{"compound": "BaNaP", "space_group": "P-62m", "method": "r2SCAN + spin-orbit coupling", "S_a (undoped, 600 K) [μV/K]": -208, "S_a (undoped, 900 K) [μV/K]": -295, "thermopower S (undoped, c direction, 900 K) [μV/K]": -255}
{"compound": "MgGa2SiAs4", "space_group": "I-42m", "method": "r2SCAN + spin-orbit coupling", "thermopower S (undoped, T = 600 K) [μV/K]": -589, "thermopower S (undoped, T = 900 K) [μV/K]": -395}
{"compound": "rhombohedral AgBiSe2", "space_group": "R-3m", "method": "HSE06 + spin-orbit coupling", "S_a (undoped, 300 K) [μV/K]": -5, "S_a (undoped, 600 K) [μV/K]": 34, "S_a (undoped, 900 K) [μV/K]": 60, "thermopower S (undoped, c direction, 300 K) [μV/K]": 574, "thermopower S (undoped, c direction, 600 K) [μV/K]": 475, "thermopower S (undoped, c direction, 900 K) [μV/K]": 393}
{"compound": "SrRh2(P2O7)2", "space_group": "P-1", "method": "r2SCAN + spin-orbit coupling", "S (undoped, highest-σ direction, 900 K) [μV/K]": -999, "Seebeck coeff. (intrinsic, 2nd most conductive direction, 900 K) [μV/K]": -167, "undoped Seebeck coefficient along the third-best conducting direction at 900 K [μV/K]": 560}
{"compound": "Sr₃As₄", "space_group": "Fdd2", "method": "HSE06 + spin-orbit coupling", "S_a (undoped, 600 K) [μV/K]": -488, "S_a (undoped, 900 K) [μV/K]": -337, "undoped thermopower at 600 K with ∇T along b [μV/K]": -745, "undoped thermopower at 900 K with ∇T along b [μV/K]": -569, "thermopower S (undoped, c direction, 600 K) [μV/K]": -362, "thermopower S (undoped, c direction, 900 K) [μV/K]": -264}
{"compound": "Bi₂Ba₅OTe", "space_group": "P4/mmm", "method": "r2SCAN + spin-orbit coupling", "remark": "The undoped crystal's own electrons and holes change the coefficient by 10 μV/K or more up to 10¹⁸ per cm³ at 600 K and up to 10¹⁹ at 900 K, and the second set's often at heavier doping and lower temperature too. Those values hang on the gap, and on giving electrons and holes the same relaxation time. r2SCAN usually makes a gap too narrow", "S_a (undoped, 300 K) [μV/K]": 131, "S_a (undoped, 600 K) [μV/K]": 86, "S_a (undoped, 900 K) [μV/K]": 58, "thermopower S (undoped, c direction, 300 K) [μV/K]": -340, "thermopower S (undoped, c direction, 600 K) [μV/K]": -281}
{"compound": "ZnCu₂GeTe₂S₂", "space_group": "C2", "method": "HSE06 + spin-orbit coupling", "S (undoped, highest-σ direction, 600 K) [μV/K]": -378, "S (undoped, highest-σ direction, 900 K) [μV/K]": -280, "Seebeck coeff. (intrinsic, 2nd most conductive direction, 600 K) [μV/K]": -434, "Seebeck coeff. (intrinsic, 2nd most conductive direction, 900 K) [μV/K]": -240, "undoped Seebeck coefficient along the third-best conducting direction at 600 K [μV/K]": -310, "undoped Seebeck coefficient along the third-best conducting direction at 900 K [μV/K]": -180}
{"compound": "In₄Te₃", "space_group": "Pnnm", "method": "r2SCAN + spin-orbit coupling", "remark": "The undoped crystal's own electrons and holes change the coefficient by 10 μV/K or more up to 10¹⁸ per cm³ at 600 K and up to 10¹⁹ at 900 K, and the second set's often at heavier doping and lower temperature too. Those values, of which some even have their sign reversed, hang on the gap, and on giving electrons and holes the same relaxation time. r2SCAN usually makes a gap too narrow. HSE06 gives these bands a gap of 0.44 eV", "thermopower S (undoped, T = 300 K) [μV/K]": -31, "thermopower S (undoped, T = 600 K) [μV/K]": -59, "thermopower S (undoped, T = 900 K) [μV/K]": -100}
{"compound": "InBiSe₃", "space_group": "Cmc2₁", "method": "r2SCAN + spin-orbit coupling", "remark": "The undoped crystal's own electrons and holes change the coefficient by 10 μV/K or more up to 10¹⁸ per cm³ at 900 K, and the second set's often at heavier doping and lower temperature too. Those values hang on the gap, and on giving electrons and holes the same relaxation time. r2SCAN usually makes a gap too narrow. HSE06 gives these bands a gap of 1.15 eV", "S_a (undoped, 600 K) [μV/K]": -262, "S_a (undoped, 900 K) [μV/K]": -157, "undoped thermopower at 600 K with ∇T along b [μV/K]": -568, "undoped thermopower at 900 K with ∇T along b [μV/K]": -368, "thermopower S (undoped, c direction, 900 K) [μV/K]": -159}
{"compound": "MgCu₂S₂", "space_group": "P-3m1", "method": "r2SCAN + spin-orbit coupling", "S_a (undoped, 900 K) [μV/K]": -608, "thermopower S (undoped, c direction, 900 K) [μV/K]": -469}
{"compound": "PtS₂", "space_group": "R-3m", "method": "r2SCAN + spin-orbit coupling", "remark": "The undoped crystal's own electrons and holes change the coefficient by 10 μV/K or more up to 10¹⁸ per cm³ at 900 K, and the second set's often at heavier doping and lower temperature too. Those values hang on the gap, and on giving electrons and holes the same relaxation time. r2SCAN usually makes a gap too narrow. HSE06 gives these bands a gap of 1.77 eV", "thermopower S (undoped, T = 600 K) [μV/K]": -484, "thermopower S (undoped, T = 900 K) [μV/K]": -347}
{"compound": "CaSr₂PN", "space_group": "P4/mmm", "method": "r2SCAN + spin-orbit coupling", "remark": "The undoped crystal's own electrons and holes change the coefficient by 10 μV/K or more up to 10¹⁹ per cm³ at 900 K, and the second set's often at heavier doping and lower temperature too. Those values hang on the gap, and on giving electrons and holes the same relaxation time. r2SCAN usually makes a gap too narrow. HSE06 gives these bands a gap of 1.06 eV", "thermopower S (undoped, T = 600 K) [μV/K]": -127, "thermopower S (undoped, T = 900 K) [μV/K]": -82}
{"compound": "SrAg2GeSe4", "space_group": "I222", "method": "HSE06 + spin-orbit coupling", "thermopower S (undoped, T = 600 K) [μV/K]": -60, "thermopower S (undoped, T = 900 K) [μV/K]": -31}
{"compound": "In2AlP3", "space_group": "I-4m2", "method": "r2SCAN + spin-orbit coupling", "thermopower S (undoped, T = 900 K) [μV/K]": -340}
{"compound": "Ba₅P₄", "space_group": "Cmce", "method": "r2SCAN + spin-orbit coupling", "remark": "The undoped crystal's own electrons and holes change the coefficient by 10 μV/K or more up to 10¹⁸ per cm³ at 900 K, and the second set's often at heavier doping and lower temperature too. Those values hang on the gap, and on giving electrons and holes the same relaxation time. r2SCAN usually makes a gap too narrow. HSE06 gives these bands a gap of 1.52 eV", "S_a (undoped, 600 K) [μV/K]": 57, "S_a (undoped, 900 K) [μV/K]": 102, "undoped thermopower at 600 K with ∇T along b [μV/K]": 305, "undoped thermopower at 900 K with ∇T along b [μV/K]": 203, "thermopower S (undoped, c direction, 600 K) [μV/K]": 636, "thermopower S (undoped, c direction, 900 K) [μV/K]": 385}
{"compound": "ZrP₂", "space_group": "Pnma", "method": "HSE06 + spin-orbit coupling", "thermopower S (undoped, T = 600 K) [μV/K]": -4, "thermopower S (undoped, T = 900 K) [μV/K]": -7}
{"compound": "BiLa₃O₃", "space_group": "C2/m", "method": "r2SCAN + spin-orbit coupling", "remark": "The undoped crystal's own electrons and holes change the coefficient by 10 μV/K or more up to 10¹⁸ per cm³ at 600 K and up to 10¹⁹ at 900 K, and the second set's often at heavier doping and lower temperature too. Those values hang on the gap, and on giving electrons and holes the same relaxation time. r2SCAN usually makes a gap too narrow. HSE06 gives these bands a gap of 0.89 eV", "thermopower S (undoped, T = 600 K) [μV/K]": 477, "thermopower S (undoped, T = 900 K) [μV/K]": 372}
{"compound": "InPSe₃S", "space_group": "P1", "method": "r2SCAN + spin-orbit coupling", "thermopower S (undoped, T = 900 K) [μV/K]": -286}
{"compound": "ThGeS", "space_group": "I4/mmm", "method": "r2SCAN + spin-orbit coupling", "remark": "The undoped crystal's own electrons and holes change the coefficient by 10 μV/K or more up to 10²¹ per cm³ at 300 K, up to 10²¹ at 600 K and up to 10²¹ at 900 K, and the second set's often at heavier doping and lower temperature too. Those values hang on the overlap, and on giving electrons and holes the same relaxation time. r2SCAN can close a real gap. HSE06 gives these bands no gap", "S_a (undoped, 600 K) [μV/K]": 55}
{"compound": "MgSb₄Se₇", "space_group": "C2/m", "method": "r2SCAN + spin-orbit coupling", "remark": "The undoped crystal's own electrons and holes change the coefficient by 10 μV/K or more up to 10¹⁸ per cm³ at 600 K and up to 10¹⁹ at 900 K, and the second set's often at heavier doping and lower temperature too. Those values, of which some even have their sign reversed, hang on the gap, and on giving electrons and holes the same relaxation time. r2SCAN usually makes a gap too narrow. HSE06 gives these bands a gap of 0.57 eV", "undoped Seebeck coefficient along the third-best conducting direction at 300 K [μV/K]": -77, "undoped Seebeck coefficient along the third-best conducting direction at 600 K [μV/K]": -21, "undoped Seebeck coefficient along the third-best conducting direction at 900 K [μV/K]": -11}
{"compound": "MoTaN", "space_group": "P4/nmm", "method": "HSE06 + spin-orbit coupling", "thermopower S (undoped, T = 300 K) [μV/K]": 2, "thermopower S (undoped, T = 600 K) [μV/K]": 5, "thermopower S (undoped, T = 900 K) [μV/K]": 9}
{"compound": "Sc2S3", "space_group": "Fddd", "method": "r2SCAN + spin-orbit coupling", "S_a (undoped, 900 K) [μV/K]": -267, "undoped thermopower at 900 K with ∇T along b [μV/K]": -220, "thermopower S (undoped, c direction, 900 K) [μV/K]": -194}
{"compound": "PdNi₃Zr₂HfAs₄", "space_group": "Pm", "method": "r2SCAN + spin-orbit coupling", "remark": "The undoped crystal's own electrons and holes change the coefficient by 10 μV/K or more up to 10²¹ per cm³ at 300 K, up to 10²¹ at 600 K and up to 10²¹ at 900 K, and the second set's often at heavier doping and lower temperature too. Those values, of which some even have their sign reversed, hang on the overlap, and on giving electrons and holes the same relaxation time. r2SCAN can close a real gap. HSE06 gives these bands no gap", "thermopower S (undoped, T = 300 K) [μV/K]": -1, "thermopower S (undoped, T = 600 K) [μV/K]": -9, "thermopower S (undoped, T = 900 K) [μV/K]": -16}
{"compound": "SnLi₂Se₃", "space_group": "Cc", "method": "r2SCAN + spin-orbit coupling", "thermopower S (undoped, T = 900 K) [μV/K]": -459}
{"compound": "InPt₂Zr₂Sb", "space_group": "I-42d", "method": "HSE06 + spin-orbit coupling", "thermopower S (undoped, T = 600 K) [μV/K]": -85, "thermopower S (undoped, T = 900 K) [μV/K]": -134}
{"compound": "CuBiS₂", "space_group": "Pnma", "method": "r2SCAN + spin-orbit coupling", "remark": "The undoped crystal's own electrons and holes change the coefficient by 10 μV/K or more up to 10¹⁹ per cm³ at 600 K and up to 10²⁰ at 900 K, and the second set's often at heavier doping and lower temperature too. Those values, of which some even have their sign reversed, hang on the gap, and on giving electrons and holes the same relaxation time. r2SCAN usually makes a gap too narrow", "S_a (undoped, 300 K) [μV/K]": -625, "S_a (undoped, 600 K) [μV/K]": -395, "S_a (undoped, 900 K) [μV/K]": -297, "undoped thermopower at 300 K with ∇T along b [μV/K]": -391, "undoped thermopower at 600 K with ∇T along b [μV/K]": -56, "undoped thermopower at 900 K with ∇T along b [μV/K]": 33}
{"compound": "InSe3", "space_group": "P1", "method": "HSE06 + spin-orbit coupling", "S (undoped, highest-σ direction, 900 K) [μV/K]": -772, "Seebeck coeff. (intrinsic, 2nd most conductive direction, 900 K) [μV/K]": -114, "undoped Seebeck coefficient along the third-best conducting direction at 900 K [μV/K]": -654}
{"compound": "CuSe₂Cl", "space_group": "P2₁/c", "method": "r2SCAN + spin-orbit coupling", "remark": "The undoped crystal's own electrons and holes change the coefficient by 10 μV/K or more up to 10¹⁸ per cm³ at 600 K and up to 10¹⁹ at 900 K, and the second set's often at heavier doping and lower temperature too. Those values, of which some even have their sign reversed, hang on the gap, and on giving electrons and holes the same relaxation time. r2SCAN usually makes a gap too narrow", "thermopower S (undoped, T = 600 K) [μV/K]": -232, "thermopower S (undoped, T = 900 K) [μV/K]": -200}
{"compound": "SnSrBa₂O", "space_group": "Imma", "method": "r2SCAN + spin-orbit coupling", "remark": "The undoped crystal's own electrons and holes change the coefficient by 10 μV/K or more up to 10¹⁹ per cm³ at 300 K, up to 10²⁰ at 600 K and up to 10²⁰ at 900 K, and the second set's often at heavier doping and lower temperature too. Those values, of which some even have their sign reversed, hang on the overlap, and on giving electrons and holes the same relaxation time. r2SCAN can close a real gap. HSE06 gives these bands no gap", "thermopower S (undoped, c direction, 300 K) [μV/K]": -44, "thermopower S (undoped, c direction, 600 K) [μV/K]": -35, "thermopower S (undoped, c direction, 900 K) [μV/K]": -21}
{"compound": "Sn₂Li₇", "space_group": "Cmmm", "method": "HSE06 + spin-orbit coupling", "S_a (undoped, 300 K) [μV/K]": -19, "S_a (undoped, 600 K) [μV/K]": -33, "S_a (undoped, 900 K) [μV/K]": -39, "undoped thermopower at 300 K with ∇T along b [μV/K]": -20, "undoped thermopower at 600 K with ∇T along b [μV/K]": -27, "undoped thermopower at 900 K with ∇T along b [μV/K]": -26}
{"compound": "CoAuS2", "space_group": "R-3m", "method": "r2SCAN + spin-orbit coupling", "remark": "The undoped crystal's own electrons and holes change the coefficient by 10 μV/K or more up to 10¹⁹ per cm³ at 600 K and up to 10²⁰ at 900 K, and the second set's often at heavier doping and lower temperature too. Those values, of which some even have their sign reversed, hang on the gap, and on giving electrons and holes the same relaxation time. r2SCAN usually makes a gap too narrow. HSE06 gives these bands a gap of 1.19 eV", "S_a (undoped, 300 K) [μV/K]": -408, "S_a (undoped, 600 K) [μV/K]": -269, "S_a (undoped, 900 K) [μV/K]": -213, "thermopower S (undoped, c direction, 300 K) [μV/K]": -200, "thermopower S (undoped, c direction, 600 K) [μV/K]": -157, "thermopower S (undoped, c direction, 900 K) [μV/K]": -135}
{"compound": "ordered MgSnAs₁.₅P₀.₅", "space_group": "C2", "method": "r2SCAN + spin-orbit coupling", "thermopower S (undoped, T = 600 K) [μV/K]": -652, "thermopower S (undoped, T = 900 K) [μV/K]": -407}